According to HSE06, the Ge-Sc pair (Ge_Zr–Sc_Zr) in monoclinic zirconia (remark: the host may rearrange around Ge_Zr–Sc_Zr(+1)) has a pair binding energy (energy cost of separating the pair) for Ge_Zr• + Sc_Zr× -> (Ge_Zr-Sc_Zr)• of 0.32 eV.
At the PBE0 level, the S-Cu pair (S_O–Cuᵢ) in alpha-quartz silica (remark: S_O–Cu_i(+2) is lower with its parts further apart) shows a pair binding energy (energy cost of separating the pair) for S_O• + Cuᵢ• -> (S_O-Cuᵢ)•• of 0.27 eV.
At the HSE06 level, the Ba-F pair (Ba_Hf–F_O) in monoclinic hafnium oxide [P2₁/c, No. 14] (remark: the host may rearrange around Ba_Hf(0)) shows a pair binding energy (energy cost of separating the pair) for neutral defects of 4.74 eV.
At the HSE06 level, the Cu-N pair (Cu_Zn–N_O) in wurtzite zinc oxide (remark: the host may rearrange around N_O(+3)) shows a pair binding energy (energy cost of separating the pair) for Cu_Zn× + N_O••• -> (Cu_Zn-N_O)••• of 1.03 eV.
At the HSE06 level, In on Ga's site next to interstitial Li in beta-Ga2O3 [C2/m] shows a pair binding energy (energy cost of separating the pair) for Fermi level at the host's own trapped hole's level of 0.10 eV, a pair binding energy (energy cost of separating the pair) for E_F = E_v + E_g/2 of 0.10 eV, a pair binding energy (energy cost of separating the pair) for n-type limit, E_F = E_c of 0.10 eV and a pair binding energy (energy cost of separating the pair) for neutral defects of 0.10 eV.
At the HSE06 level, the Sb-O pair (Sb_Si–Oᵢ) in zinc-blende SiGe [F4̄3m, No. 216] (ordered alloy) shows a pair binding energy (energy cost of separating the pair) for Sb_Si• + Oᵢ× -> (Sb_Si-Oᵢ)• of -0.06 eV and a pair binding energy (energy cost of separating the pair) for Sb_Si• + Oᵢ× + 2 e⁻ -> (Sb_Si-Oᵢ)′ of 0.09 eV.
According to HSE06, the Sc-Sc pair (Sc_Si–Sc_Si) in 4H-silicon carbide has a pair binding energy (energy cost of separating the pair) for p-type limit, E_F = E_v of -0.02 eV, a pair binding energy (energy cost of separating the pair) for E_F = E_v + E_g/2 of -0.48 eV, a pair binding energy (energy cost of separating the pair) for n-type limit, E_F = E_c of -0.48 eV and a pair binding energy (energy cost of separating the pair) for neutral defects of -0.02 eV.
At the HSE06 level, the Hf-N pair (Hf_Al–Nᵢ) in w-aluminum nitride shows a pair binding energy (energy cost of separating the pair) for p-type limit, E_F = E_v of -1.30 eV, a pair binding energy (energy cost of separating the pair) for E_F = E_v + E_g/2 of 1.63 eV, a pair binding energy (energy cost of separating the pair) for n-type limit, E_F = E_c of 2.14 eV and a pair binding energy (energy cost of separating the pair) for neutral defects of 3.86 eV.